Simulation summary

* Ge3MoN4 (No. 2): r²SCAN net moment 0.00 μB/formula unit
* NbNaSe2 (No. 194): r2SCAN+rVV10 magnetic moment 0.00 μB per formula unit
* Cd2GeSiP4 (No. 82): r2SCAN+rVV10 magnetic moment per formula unit 0.00 μB
* Li4YAs2 (R-3m): GGA-PBEsol magnetic moment per formula unit 0.00 μB
* PuRu2 (Fd-3m): PBEsol+SOC net magnetic moment 3.58 μB/formula unit
* CdZrMg14 (No. 187): r²SCAN total magnetic moment per formula unit 0.00 μB
* C15 V2Ta (No. 227): r²SCAN total spin moment 0.00 μB/formula unit
* spinel In2MnO4: LDA net magnetic moment 0.00 μB/formula unit
* Al5BeCo4Mn4 (No. 65): r²SCAN (remark: the magnetic order is undecided) magnetic moment 1.73 μB/formula unit
* Mn4Sc2SiP2 (No. 38): r²SCAN magnetic moment per formula unit 4.80 μB
* SnBi8La8Ca7Ba8O48 (No. 12): r2SCANh net moment per formula unit 0.00 μB
* OsBaF6 (No. 166): AM05 (remark: another spin order may be lower) magnetic moment 2.0 μB/formula unit
* NbErO4 (No. 65): PBE0 (remark: another spin order may be lower) total magnetic moment per formula unit 3.0 μB
* Be2GeSiN4 (No. 6): r2SCANh net moment per formula unit 0.00 μB
* CoLiCs2F6 (No. 164): r²SCAN (remark: other calculations of this phase find no net moment) total magnetic moment per formula unit 4.0 Bohr magnetons
* AgKF3 (No. 62): GGA-PBE total magnetic moment 0.00 μB per formula unit
* AlInAg2Se4 (No. 7): r2SCAN+rVV10 net magnetic moment 0.00 μB per formula unit
* Co2LaGeSb (No. 129): GGA-PBEsol (remark: another spin order may be lower) total magnetic moment 0.55 μB per formula unit
* In2Si2O7 (Fd-3m): r²SCAN magnetic moment per formula unit 0.00 μB
* Rh2NiTi (No. 123): r²SCAN magnetic moment 0.00 μB per formula unit
* FeHgBa2S4 (No. 123): r²SCAN (remark: another spin order may be lower) total magnetic moment 3.25 μB/formula unit
* PtNa2H3 (No. 123): HSE total magnetic moment 0.00 μB/formula unit
* BaMg2O3 (C2/m): r²SCAN magnetic moment 0.00 μB/formula unit
* MoI2 (No. 64): LDA total magnetic moment per formula unit 0.00 μB